PET-MAD-S 1.6 (machine-learned potential) run on tetragonal BaAlSiF (P4/nmm) finished: unit cell volume = 174.0 Å³, number of formula units Z = 2
PBE run on orthorhombic BaBi2S4 (Cmc2_1) finished: unit cell volume = 786.5 Å³, number of atoms in the cell = 28
r2SCAN run on trigonal Ca6IrO (P-31m) finished: unit cell volume (8 atoms) = 255.8 Å³
PET-OMat-S (machine-learned potential) run on monoclinic Ni3AgSn2Bi (Cm) finished: unit cell volume (14 atoms) = 256.6 Å³
PET-OMAD-S (machine-learned potential) run on cubic Cs2TiCl6 (Fm-3m) finished: unit cell volume (36 atoms) = 1057 Å³
PET-OMAD-S (machine-learned potential) run on orthorhombic ScGaAlN3 (Imm2) finished: unit cell volume = 116.4 Å³, number of formula units Z = 2
r²SCAN-L run on Y3TiN4 (Cmmm) finished: unit cell volume = 210.2 Å³, number of formula units Z = 2
HSE12s run on orthorhombic Fe4Co2Al3Si3 (Imm2) finished: unit cell volume (24 atoms) = 247.9 Å³
PBEsol run on Ge3ZnS3Se (R3m) finished: unit cell volume (hexagonal axes, 24 atoms) = 452.2 Å³, volume per atom = 18.84 Å³
r2SCAN run on orthorhombic HfTi3O8 (Immm) finished: unit cell volume = 262.5 Å³, number of formula units Z = 2
r2SCAN run on cubic HfPd (Pm-3m) finished: unit cell volume (2 atoms) = 36.24 Å³, volume per atom = 18.12 Å³
PBE run on V2O5 (I4/mmm) finished: unit cell volume (Z = 2) = 218.2 Å³
MACE-MPA-0 (machine-learned potential) run on V6MoFe (Pm-3) finished: unit cell volume = 104.9 Å³, number of formula units Z = 1
r2SCAN run on Ca4AuSn3 (Pmm2) finished: unit cell volume = 234.8 Å³, number of formula units Z = 1, volume per atom = 29.35 Å³
HSE06 run on cubic CaAg (Pm-3m) finished: unit cell volume (Z = 1) = 53.00 Å³
PBE run on monoclinic Ta3W4Ag (Pm) finished: unit cell volume = 136.1 Å³, number of formula units Z = 1, volume per atom = 17.01 Å³
PBEsol run on rock-salt SnTe (Fm-3m) finished: unit cell volume = 247.8 Å³, number of formula units Z = 4, volume per atom = 30.97 Å³
r2SCAN run on cubic Li4ScF7 (F-43m) finished: unit cell volume = 591.4 Å³, number of atoms in the cell = 48, volume per atom = 12.32 Å³
PET-OMat-S (machine-learned potential) run on monoclinic Sn2Ge3S5 (C2/m) finished: unit cell volume = 444.3 Å³, number of formula units Z = 2
PBE run on trigonal Li3GdSb2 (P-3m1) finished: unit cell volume (Z = 1) = 130.2 Å³
rev-vdW-DF2 run on tetragonal Ba2Ag (I4/mmm) finished: unit cell volume (Z = 2) = 257.1 Å³, volume per atom = 42.85 Å³
HSE06 run on monoclinic Mg2HgZnSeTe3 (Pm) finished: unit cell volume = 248.4 Å³, number of formula units Z = 1
r2SCAN run on orthorhombic RbKHfO2(O2) (Pca2_1) finished: unit cell volume = 478.5 Å³, number of atoms in the cell = 28
r²SCAN+rVV10 run on orthorhombic Pb2F3 (Pca2_1) finished: unit cell volume (Z = 16) = 1477 Å³, volume per atom = 18.46 Å³
PBEsol run on BaPbSn2O6 (P4/mmm) (remark: doubtful) finished: unit cell volume = 137.3 Å³, number of atoms in the cell = 10, volume per atom = 13.73 Å³
PBE run on Cu2SnAg (P-6m2) finished: unit cell volume = 73.75 Å³, number of formula units Z = 1
r2SCAN run on Cs2Ag2SiGeO6 (C2) finished: unit cell volume = 428.4 Å³, number of formula units Z = 2, volume per atom = 17.85 Å³
PET-MAD-S 1.6 (machine-learned potential) run on tetragonal Ag2InGaSe4 (I-4) finished: unit cell volume (16 atoms) = 422.4 Å³
r²SCAN+rVV10 run on rock-salt SnSe (Fm-3m) finished: unit cell volume = 214.2 Å³, number of atoms in the cell = 8
r2SCAN run on orthorhombic BiSeI (Pnma) finished: unit cell volume = 421.1 Å³, number of atoms in the cell = 12
PET-OMat-S (machine-learned potential) run on α-MoSi2 finished: unit cell volume = 81.38 Å³, number of atoms in the cell = 6, volume per atom = 13.56 Å³
rVV10 run on monoclinic VSeCl (C2/m) finished: unit cell volume (12 atoms) = 244.7 Å³